Task: estimate the r2SCAN result for triclinic NiMg6 [P-1].
Answer: enthalpy of formation -0.02 eV/atom

Task: estimate the r2SCAN result for tetragonal Al3BaGe [I4mm].
Answer: interband part of Im ε(ω) at a photon energy of 0.5 eV 29, interband part of Im ε(ω) at a photon energy of 0.75 eV 30, interband part of Im ε(ω) at a photon energy of 1 eV 28, interband part of Im ε(ω) at a photon energy of 1.25 eV 26, interband part of Im ε(ω) at a photon energy of 1.5 eV 24 and interband part of Im ε(ω) at a photon energy of 2 eV 27

Task: estimate the DD-RSH-CAM result for Ag4TeS7 [P1] (+2.4% biaxial strain in the (001) plane).
Answer: calculated minimum vertical band gap 2.758 eV

Q: What does r²SCAN+rVV10 give for monoclinic TiPbO4 (10-1) [P21/c] (remark: about 1.2 eV more on a face of like energy)?
A: The surface semi-local DFT electron affinity (EA) is 6.12 eV and the depth of the valence band maximum below the vacuum level in semilocal DFT is 7.50 eV.

Task: estimate the r2SCAN result for Sr2Zn5Al [Cmcm].
Answer: average QTAIM charge of Sr 1.33 e, average QTAIM charge of Zn -0.49 e and average QTAIM charge of Al -0.20 e

Q: What does r2SCAN give for orthorhombic Pt5Nb [Cmmm]?
A: The modulus of rigidity is 88.5 GPa, the Young's modulus of elasticity is 239 GPa, the ν is 0.35, the crystal density is 19 g cm⁻³, the bulk modulus of elasticity is 262 GPa and the universal elastic anisotropy index is 0.31.

Task: estimate the r2SCAN result for tetragonal InNi2Lu2 [P4/mbm].
Answer: hyperbolic bandwidth 0.00 eV and average interband contribution to Im(ε) in the 800–2500 nm range 43

Task: estimate the HSE06 + SOC result for holes in monoclinic PdNi3Ti2HfAs4 [Pm].
Answer: Seebeck coefficient (1e+18 cm⁻³ doping, 600 K) -14 uV/K, Seebeck coefficient (1e+19 cm⁻³ doping, 600 K) -13 uV/K, Seebeck coefficient (1e+20 cm⁻³ doping, 600 K) -3 uV/K and Seebeck coefficient (1e+21 cm⁻³ doping, 600 K) 47 uV/K

Q: What does r2SCAN give for rhombohedral Lu2CaK7B15O30 [R32]?
A: The CBM effective mass is 0.64 m_e.

Task: estimate the r²SCAN+U result for monoclinic CrFeO4F [C2/c].
Answer: bulk-to-shear modulus ratio 1.29, compressional wave velocity 5.10 km s⁻¹, shear wave velocity 3.15 km s⁻¹, mean sound speed 3.47 km s⁻¹, θ_D 437 K and glass limit of κ_lat 1.1 W/mK

Q: What does r2SCAN give for PdF3 [P321]?
A: The average phonon frequency is 254 cm⁻¹, the Debye temperature Θ_D based on the mean phonon frequency ⟨ω⟩ is 488 K, the widest phononic band gap is 55 cm⁻¹, the E_ZPE is 47.3 meV/atom and the gravimetric heat capacity at constant volume (298 K) is 0.526 kJ/(kg K).

Q: What does PET-MAD-S 1.6 (machine-learned potential) give for tetragonal VGe2 (vanadium digermanide) [I4/mmm]?
A: The atomic volume is 14.3 Å3/atom.

Task: estimate the r²SCAN, quasi-harmonic to first order result for tetragonal TiZrN [I41md].
Answer: r2SCAN-calculated average linear thermal expansivity at T = 300 K 5.3 10⁻⁶/K, mean α_L (r²SCAN, 300–1000 K) 6.23 10⁻⁶/K, Grüneisen γ (300 K, r²SCAN) 1.15 and isochoric temperature derivative of pressure at 300 K from r2SCAN 2.69 MPa/K

Q: What does r²SCAN+U give for cubic Rh4Cu3BaO12 [Im-3]?
A: The color coordinate L* is 67, the a* (CIELAB colour) is -4, the b* is -1 and the chroma (C*_ab) is 4.

Q: What does r²SCAN + SOC give for holes in monoclinic ZnCa5O6 [C2/m]?
A: The Seebeck coefficient (1e+18 cm⁻³ doping, 300 K) is 815 uV/K, the Seebeck coefficient (1e+19 cm⁻³ doping, 300 K) is 617 uV/K, the Seebeck coefficient (1e+20 cm⁻³ doping, 300 K) is 420 uV/K and the Seebeck coefficient (1e+21 cm⁻³ doping, 300 K) is 229 uV/K.

Task: estimate the r2SCAN result for orthorhombic Au6TiMg5 [Immm].
Answer: (ρλ)_max (worst transport axis) 21.2 ×10⁻¹⁶ Ω m² and spin polarisation of the current -16 %

Task: estimate the r²SCAN+rVV10 result for triclinic Hf3Te5 [P-1].
Answer: crystal density 8.49 g cm⁻³, energy relative to competing phases 4 meV/atom, cohesion energy 5.01 eV/atom and electronic DOS g(E_F) 0.36 per eV per atom

Task: estimate the r2SCAN result for half-Heusler SnPtHf (remark: signs depend on the cell's orientation).
Answer: Pockels coefficient r41 0.51 pm/V

As measured, GaAgP2Se6 (β, trigonal) has a band gap of 1.91 eV.
Task: estimate the HSE06 result for trigonal GaAgP2Se6 [P-31c].
Answer: calculated VBM–CBM gap 1.36 eV

Task: estimate the r2SCAN result for orthorhombic Mo2NiB2 (molybdenum nickel boride) [Immm].
Answer: modulus of rigidity 195 GPa and Young's modulus of elasticity 486 GPa

Q: What does r2SCAN give for MgPtO3 [R3c]?
A: The mean polar LO phonon energy is 73 meV.

Task: estimate the r2SCAN result for orthorhombic NiCrNb [Amm2].
Answer: atomic volume 13.6 Å3/atom

Q: What does r²SCAN with HSE06 band edges give for the point defect Sn_Ga in orthorhombic GaBaF5 [P212121]?
A: The zero-phonon line energy E_ZPL for capture of a hole by the defect with charge -1 is 5.59 eV, the relaxation energy E_rel (hole capture, initial charge -1) is 1.95 eV, the average phonon energy ⟨ħω⟩ for hole trapping at a defect of charge -1 is 44 meV, the lower bound to the Huang-Rhys S factor for hole capture at a centre in charge state -1 is 44.6, the classical barrier for nonradiative hole capture in charge state -1 is 1.70 eV and the emission peak energy for radiative hole capture in charge state -1 is 3.65 eV.

Task: estimate the HSE06 + SOC result for WMoSe4 [P-6m2].
Answer: σ_aa/τ at zero doping and T = 600 K 3.9e-05 ×10¹⁸ per Ω m s, σ_aa/τ at zero doping and T = 900 K 0.0050 ×10¹⁸ per Ω m s, intrinsic σ/τ along c at 600 K 1.6e-05 ×10¹⁸ per Ω m s and intrinsic σ/τ along c at 900 K 0.0020 ×10¹⁸ per Ω m s